SrCaCoF7 (space group Pnma, No. 62) was studied in r²SCAN+U, where its density-of-states mass of conduction electrons equals 27 m0, its effective conduction band density of states (300 K) equals 3.5e+21 cm⁻³, its energy separation to the next conduction band of the same spin equals 0.00 eV, its effective mass (holes) equals 26 m0, its hole density-of-states effective mass equals 19 m0 and its effective density of states in the valence band at 300 K equals 2.1e+21 cm⁻³.
Within DFT-r2SCAN, Ag2Al2GeS6 (space group C2/m, No. 12) is found to have a density-of-states mass of conduction electrons of 1.3 m0, an effective conduction band density of states (300 K) of 3.8e+19 cm⁻³, an energy separation between the two lowest conduction bands of 1.71 eV, an effective mass (holes) of 0.87 m0, a hole density-of-states effective mass of 2.8 m0 and an effective density of states in the valence band at 300 K of 1.2e+20 cm⁻³.
wurtzite-stannite Cu2MgSiS4 was studied in DFT-r2SCAN, where its density-of-states mass of conduction electrons equals 0.29 m0, its effective conduction band density of states (300 K) equals 3.9e+18 cm⁻³, its energy separation between the two lowest conduction bands equals 0.38 eV, its effective mass (holes) equals 1.3 m0, its hole density-of-states effective mass equals 1.6 m0 and its effective density of states in the valence band at 300 K equals 5.1e+19 cm⁻³.
TiNb2O7 (space group P1, No. 1) was studied in DFT-r2SCAN, where its density-of-states mass of conduction electrons equals 1.2 m0, its effective conduction band density of states (300 K) equals 3.1e+19 cm⁻³, its energy separation between the two lowest conduction bands equals 0.27 eV, its effective mass (holes) equals 12 m0, its hole density-of-states effective mass equals 9.8 m0 and its effective density of states in the valence band at 300 K equals 7.7e+20 cm⁻³.
CuCoS2 (space group P21/m) was studied in DFT-r2SCAN, where its density-of-states mass of conduction electrons equals 1.7 m0, its effective conduction band density of states (300 K) equals 5.6e+19 cm⁻³, its energy separation between the two lowest conduction bands equals 0.32 eV, its effective mass (holes) equals 1.4 m0, its hole density-of-states effective mass equals 2.3 m0 and its effective density of states in the valence band at 300 K equals 8.6e+19 cm⁻³.
Within r²SCAN+rVV10, SrCu2GeSe4 (space group Pmn21, No. 31) is found to have a density-of-states mass of conduction electrons of 0.17 m0, an effective conduction band density of states (300 K) of 1.7e+18 cm⁻³, an energy separation between the two lowest conduction bands of 0.74 eV, an effective mass (holes) of 0.87 m0, a hole density-of-states effective mass of 1.7 m0 and an effective density of states in the valence band at 300 K of 5.6e+19 cm⁻³.
Within r²SCAN+rVV10, TlNdBr4 (space group C2/c, No. 15) is found to have a density-of-states mass of conduction electrons of 8.0 m0, an effective conduction band density of states (300 K) of 5.7e+20 cm⁻³, an energy separation between the two lowest conduction bands of 0.00 eV, an effective mass (holes) of 1.4 m0, a hole density-of-states effective mass of 1.7 m0 and an effective density of states in the valence band at 300 K of 5.4e+19 cm⁻³.
Within r²SCAN+rVV10, KNaPu2Br8 (space group P2/m, No. 10) is found to have a density-of-states mass of conduction electrons of 21 m0, an effective conduction band density of states (300 K) of 2.4e+21 cm⁻³, an energy separation to the next conduction band of the same spin of 0.00 eV, a hole density-of-states effective mass of 30 m0, an effective density of states in the valence band at 300 K of 4.2e+21 cm⁻³ and a splitting between the top valence band and the next same-spin band of 0.00 eV.
Within DFT-r2SCAN, CaHfSiO5 (space group C2/c, No. 15) is found to have a density-of-states mass of conduction electrons of 0.94 m0, an effective conduction band density of states (300 K) of 2.3e+19 cm⁻³, an energy separation between the two lowest conduction bands of 0.12 eV, an effective mass (holes) of 1.6 m0, a hole density-of-states effective mass of 9.9 m0 and an effective density of states in the valence band at 300 K of 7.8e+20 cm⁻³.
Within DFT-r2SCAN, InAl(BO3)2 (space group R-3) is found to have a density-of-states mass of conduction electrons of 0.64 m0, an effective conduction band density of states (300 K) of 1.3e+19 cm⁻³, an energy separation between the two lowest conduction bands of 2.47 eV, an effective mass (holes) of 3.3 m0, a hole density-of-states effective mass of 8.7 m0 and an effective density of states in the valence band at 300 K of 6.5e+20 cm⁻³.
Within r²SCAN+rVV10, RbBiSeS (space group R3m) is found to have a density-of-states mass of conduction electrons of 0.31 m0, an effective conduction band density of states (300 K) of 4.3e+18 cm⁻³, an energy separation between the two lowest conduction bands of 1.42 eV, an effective mass (holes) of 1.6 m0, a hole density-of-states effective mass of 10 m0 and an effective density of states in the valence band at 300 K of 8.5e+20 cm⁻³.
Within r²SCAN+U, orthopyroxene-type CoSiO3 is found to have a density-of-states mass of conduction electrons of 25 m0, an effective conduction band density of states (300 K) of 3.2e+21 cm⁻³, an energy separation to the next conduction band of the same spin of 0.00 eV, an effective mass (holes) of 29 m0, a hole density-of-states effective mass of 13 m0 and an effective density of states in the valence band at 300 K of 1.1e+21 cm⁻³.
Within DFT-r2SCAN, Ca3Rh2H12 (space group P-3m1, No. 164) is found to have a density-of-states mass of conduction electrons of 3.0 m0, an effective conduction band density of states (300 K) of 1.3e+20 cm⁻³, an energy separation between the two lowest conduction bands of 0.82 eV, an effective mass (holes) of 1.1 m0, a hole density-of-states effective mass of 2.1 m0 and an effective density of states in the valence band at 300 K of 7.9e+19 cm⁻³.
Within DFT-r2SCAN, KTlSeO3 (space group P-3m1) is found to have a density-of-states mass of conduction electrons of 1.7 m0, an effective conduction band density of states (300 K) of 5.6e+19 cm⁻³, an energy separation between the two lowest conduction bands of 0.64 eV, an effective mass (holes) of 1.5 m0, a hole density-of-states effective mass of 6.3 m0 and an effective density of states in the valence band at 300 K of 4e+20 cm⁻³.
MnSn2F6 (space group P-3m1, No. 164) was studied in r²SCAN+U+rVV10, where its density-of-states mass of conduction electrons equals 0.65 m0, its effective conduction band density of states (300 K) equals 1.3e+19 cm⁻³, its energy separation to the next conduction band of the same spin equals 1.34 eV, its energy separation to the opposite-spin conduction band minimum equals 0.18 eV, its effective mass (holes) equals 2.6 m0 and its hole density-of-states effective mass equals 3.9 m0.
Zn2MoO4(SeO3) (space group P21, No. 4) was studied in DFT-r2SCAN, where its density-of-states mass of conduction electrons equals 3.9 m0, its effective conduction band density of states (300 K) equals 1.9e+20 cm⁻³, its energy separation between the two lowest conduction bands equals 0.00 eV, its effective mass (holes) equals 5.1 m0, its hole density-of-states effective mass equals 7.0 m0 and its effective density of states in the valence band at 300 K equals 4.7e+20 cm⁻³.
TlSn2VF8 (space group P-1) was studied in r²SCAN+U, where its density-of-states mass of conduction electrons equals 6.9 m0, its effective conduction band density of states (300 K) equals 4.5e+20 cm⁻³, its energy separation to the next conduction band of the same spin equals 0.56 eV, its energy separation to the opposite-spin conduction band minimum equals 0.73 eV, its effective mass (holes) equals 5.6 m0 and its hole density-of-states effective mass equals 3.9 m0.
BeSnN2 (space group Pna21) was studied in DFT-r2SCAN, where its density-of-states mass of conduction electrons equals 0.23 m0, its effective conduction band density of states (300 K) equals 2.8e+18 cm⁻³, its energy separation between the two lowest conduction bands equals 1.86 eV, its effective mass (holes) equals 0.96 m0, its hole density-of-states effective mass equals 1.2 m0 and its effective density of states in the valence band at 300 K equals 3.3e+19 cm⁻³.
Within r²SCAN+rVV10, K3GaSe3 (space group C2/m, No. 12) is found to have a density-of-states mass of conduction electrons of 0.30 m0, an effective conduction band density of states (300 K) of 4.1e+18 cm⁻³, an energy separation between the two lowest conduction bands of 0.76 eV, an effective mass (holes) of 2.5 m0, a hole density-of-states effective mass of 2.2 m0 and an effective density of states in the valence band at 300 K of 8.5e+19 cm⁻³.
Within r²SCAN+U, Li2VF5 (space group C2/c) is found to have a density-of-states mass of conduction electrons of 36 m0, an effective conduction band density of states (300 K) of 5.4e+21 cm⁻³, an energy separation to the next conduction band of the same spin of 1.21 eV, a hole density-of-states effective mass of 28 m0, an effective density of states in the valence band at 300 K of 3.7e+21 cm⁻³ and a splitting between the top valence band and the next same-spin band of 0.07 eV.
K2Cu3CoF12 (space group P-1) was studied in r²SCAN+U, where its density-of-states mass of conduction electrons equals 5.5 m0, its effective conduction band density of states (300 K) equals 3.3e+20 cm⁻³, its energy separation to the next conduction band of the same spin equals 0.14 eV, its energy separation to the opposite-spin conduction band minimum equals 0.74 eV, its effective mass (holes) equals 1.1 m0 and its hole density-of-states effective mass equals 2.6 m0.
K5AsS4F2 (space group Amm2, No. 38) was studied in r²SCAN+rVV10, where its density-of-states mass of conduction electrons equals 1.3 m0, its effective conduction band density of states (300 K) equals 3.7e+19 cm⁻³, its energy separation between the two lowest conduction bands equals 1.72 eV, its effective mass (holes) equals 4.1 m0, its hole density-of-states effective mass equals 5.7 m0 and its effective density of states in the valence band at 300 K equals 3.4e+20 cm⁻³.
Tm6SeO12 (space group R-3) was studied in DFT-r2SCAN, where its density-of-states mass of conduction electrons equals 0.96 m0, its effective conduction band density of states (300 K) equals 2.4e+19 cm⁻³, its energy separation between the two lowest conduction bands equals 3.00 eV, its effective mass (holes) equals 3.7 m0, its hole density-of-states effective mass equals 10 m0 and its effective density of states in the valence band at 300 K equals 8.5e+20 cm⁻³.
Within DFT-r2SCAN, Sm(HCO2)3 (space group R3m, No. 160) is found to have a density-of-states mass of conduction electrons of 2.1 m0, an effective conduction band density of states (300 K) of 7.5e+19 cm⁻³, an energy separation between the two lowest conduction bands of 0.00 eV, an effective mass (holes) of 2.2 m0, a hole density-of-states effective mass of 15 m0 and an effective density of states in the valence band at 300 K of 1.5e+21 cm⁻³.
Within r²SCAN+U+rVV10, NaAgFeBr5 (space group C2/c) is found to have a density-of-states mass of conduction electrons of 8.2 m0, an effective conduction band density of states (300 K) of 5.9e+20 cm⁻³, an energy separation to the next conduction band of the same spin of 0.00 eV, an effective mass (holes) of 2.6 m0, a hole density-of-states effective mass of 5.1 m0 and an effective density of states in the valence band at 300 K of 2.9e+20 cm⁻³.
Within r²SCAN+rVV10, C16H15NO2 (space group P-1, No. 2) is found to have a density-of-states mass of conduction electrons of 18 m0, an effective conduction band density of states (300 K) of 1.9e+21 cm⁻³, an energy separation between the two lowest conduction bands of 0.27 eV, an effective mass (holes) of 6.9 m0, a hole density-of-states effective mass of 7.2 m0 and an effective density of states in the valence band at 300 K of 4.9e+20 cm⁻³.
Within r²SCAN+rVV10, K2TcCl6 (space group Fm-3m, No. 225) is found to have a density-of-states mass of conduction electrons of 3.0 m0, an effective conduction band density of states (300 K) of 1.3e+20 cm⁻³, an energy separation to the next conduction band of the same spin of 0.14 eV, an effective mass (holes) of 2.2 m0, a hole density-of-states effective mass of 3.4 m0 and an effective density of states in the valence band at 300 K of 1.6e+20 cm⁻³.
AgBi5Nb4O18 (space group Cm, No. 8) was studied in DFT-r2SCAN, where its density-of-states mass of conduction electrons equals 2.6 m0, its effective conduction band density of states (300 K) equals 1e+20 cm⁻³, its energy separation between the two lowest conduction bands equals 0.00 eV, its effective mass (holes) equals 5.3 m0, its hole density-of-states effective mass equals 9.3 m0 and its effective density of states in the valence band at 300 K equals 7.1e+20 cm⁻³.
K3Pa2NpN6 (space group C2/m) was studied in DFT-r2SCAN, where its density-of-states mass of conduction electrons equals 12 m0, its effective conduction band density of states (300 K) equals 1e+21 cm⁻³, its energy separation to the next conduction band of the same spin equals 0.05 eV, its hole density-of-states effective mass equals 16 m0, its effective density of states in the valence band at 300 K equals 1.7e+21 cm⁻³ and its splitting between the top valence band and the next same-spin band equals 0.29 eV.
NH4Be2(BO3)F2 (space group R3, No. 146) was studied in r²SCAN+rVV10, where its density-of-states mass of conduction electrons equals 0.57 m0, its effective conduction band density of states (300 K) equals 1.1e+19 cm⁻³, its energy separation between the two lowest conduction bands equals 2.04 eV, its effective mass (holes) equals 3.9 m0, its hole density-of-states effective mass equals 7.0 m0 and its effective density of states in the valence band at 300 K equals 4.7e+20 cm⁻³.
C19H18O2 (space group Cc) was studied in r²SCAN+rVV10, where its density-of-states mass of conduction electrons equals 6.4 m0, its effective conduction band density of states (300 K) equals 4.1e+20 cm⁻³, its energy separation between the two lowest conduction bands equals 0.01 eV, its effective mass (holes) equals 10 m0, its hole density-of-states effective mass equals 8.7 m0 and its effective density of states in the valence band at 300 K equals 6.4e+20 cm⁻³.
C3H10N10O2 (space group P-1, No. 2) was studied in r²SCAN+rVV10, where its density-of-states mass of conduction electrons equals 10 m0, its effective conduction band density of states (300 K) equals 8.2e+20 cm⁻³, its energy separation between the two lowest conduction bands equals 0.03 eV, its effective mass (holes) equals 12 m0, its hole density-of-states effective mass equals 8.1 m0 and its effective density of states in the valence band at 300 K equals 5.8e+20 cm⁻³.